Simulation summary

HSE06 predicts that AlGaGe2Mn2 [Imma, no. 74] (remark: another spin order may be lower) has a magnetic moment of 7.41 μB per formula unit. r2SCAN gives H4O8Ti3 [C2, no. 5] a magnetic moment of 0.00 μB per formula unit. r2SCAN predicts that Al3BC3 [P63/mmc, no. 194] has a magnetic moment of 0.00 μB per formula unit. r2SCAN gives CoIr2Pd2 [I4/mmm] (remark: doubtful: two programs disagree under PBEsol; another spin order may be lower) a magnetic moment of 3.82 μB per formula unit. HSE06 gives Li4MgS2Se [R-3m, no. 166] a magnetic moment of 0.00 μB per formula unit. r2SCAN predicts that CsFeH3 [P63/mmc, no. 194] (remark: the magnetic order is undecided) has a magnetic moment of 0.00 μB per formula unit. r2SCAN predicts that Ac2Ga5Hg2Tl [P-4m2, no. 115] has a magnetic moment of 0.00 μB per formula unit. PBEsol predicts that Sr2MnCoO6 [Fm-3m] has a magnetic moment of 5.79 μB per formula unit. r2SCAN gives HOV2 [R-3m, no. 166] a magnetic moment of 0.00 μB per formula unit. r2SCAN predicts that LaO9P3 [C2/c, no. 15] has a magnetic moment of 0.00 μB per formula unit. r2SCAN+SOC gives Fe3Si [Fm-3m, no. 225] a magnetic moment of 6.54 μB per formula unit. r2SCAN gives PVW [Pnma, no. 62] a magnetic moment of 0.00 μB per formula unit.